[r2SCAN+U] LiNiO2 (C2/m): largest local moment = 0.97 Bohr magnetons, saturation magnetization = 0.00 T, FM stabilisation energy against the most favourable competing order = -6.4 meV per magnetic atom
[r²SCAN] CeTl (Pmmm): density = 9.88 g/cc, energy above the convex hull of competing phases = -35 meV per atom, E_coh per atom = 3.46 eV/atom, electronic density of states at the Fermi level N(EF) = 1.39 per eV per atom
[PBE] ScInGa2O6 (10-10) surface (#164), slab thickness = 11.5 Å: surface electron affinity = 4.57 eV
[r2SCAN+U] Li4CuNi3O8 (#12): volume = 8.5 Å³ per atom